First-principles data

| formula | symmetry | case | functional | remark | net magnetic moment μ [Bohr magnetons per atom] |
|---|---|---|---|---|---|
| monoclinic Mn₂GaSi | C2/m, no. 12 | - | r²SCAN | the magnetic order is undecided | 0.0 |
| tetragonal ScTi₄Mg₅ | P4/mmm, no. 123 | - | MS0 | - | 0.5 |
| Ca5Al2 | R-3m | - | r²SCAN | - | 0.0 |
| tetragonal Tl₂MnSnTe₄ | I4̄2m, no. 121 | -2% biaxial strain parallel to (001) | PBEsol+SOC | - | 0.0 |